Simulation summary

Compound & Space group & Theory & Result \\
\hline
Ga₂ZrBr₆ & P2₁/c & r2SCAN+rVV10 shifted to the HSE06 gap & refractive index along the b axis at 589 nm 2.39; n(589 nm, E ⊥ ab) 2.42; index of refraction along a at a wavelength of 589 nm 2.51 \\
LiYbO₂ & I4₁/amd & r2SCAN shifted to the HSE06 gap & refractive index perpendicular to the c axis at 589 nm 1.80; refractive index at 589 nm for light polarized along c 1.78 \\
CoSBr & Pmmn & r2SCAN+rVV10 shifted to the HSE06 gap & index of refraction along a at a wavelength of 589 nm 3.61; refractive index along the b axis at 589 nm 3.12; refractive index at 589 nm for light polarized along c 3.12 \\
Ac₂CdZrO₆ & P2₁/c & r2SCAN shifted to the HSE06 gap & RI at 589 nm (23° from the c axis) 2.06; refractive index along the b axis at 589 nm 2.08; refractive index for 589 nm light polarised at an angle of 12° to the a-axis 2.08 \\
C₇H₃Cl₂NO & P1̄ & r2SCAN+rVV10 shifted to the HSE06 gap & refractive index for 589 nm light polarised at an angle of 17° to the a-axis 1.59; refractive index at 589 nm nearly normal to the ab plane 1.92; n(589 nm) at 7° from the b axis 2.22 \\
CsRb₄CuP₂ & P6₃/mmc & r2SCAN+rVV10 shifted to the HSE06 gap & refractive index perpendicular to the c axis at 589 nm 2.97; refractive index at 589 nm for light polarized along c 3.69 \\
BaFePoO₆ & C2 & r2SCAN+U shifted to the HSE06 gap & RI at 589 nm (32° from the c axis) 2.12; refractive index for 589 nm light polarised at an angle of 34° to the a-axis 2.54; refractive index along the b axis at 589 nm 2.72 \\
Cs₃Bi₂Cl₉ & P3̄m1 & r2SCAN+rVV10 shifted to the HSE06 gap & refractive index perpendicular to the c axis at 589 nm 1.98; refractive index at 589 nm for light polarized along c 1.99 \\
KMnAlH6 & P-6m2 & r2SCAN shifted to the HSE06 gap & refractive index perpendicular to the c axis at 589 nm 2.37; refractive index at 589 nm for light polarized along c 1.86 \\
C₁₃H₁₁NO₃S & P1̄ & r2SCAN+rVV10 shifted to the HSE06 gap & n(589 nm) at 31° from the b axis 1.73; RI at 589 nm (27° from the c axis) 1.94; refractive index for 589 nm light polarised at an angle of 44° to the a-axis 2.27 \\
K₄Cu₄OCl₁₀ & C2/c & r2SCAN shifted to the HSE06 gap & RI at 589 nm (29° from the c axis) 1.78; refractive index along the b axis at 589 nm 1.79; refractive index for 589 nm light polarised at an angle of 15° to the a-axis 1.81 \\
Na2PdCr2O8 & P-1 & r2SCAN shifted to the HSE06 gap & RI at 589 nm (14° from the c axis) 2.08; n(589 nm) at 42° from the b axis 2.32; refractive index for 589 nm light polarised at an angle of 7° to the a-axis 2.55 \\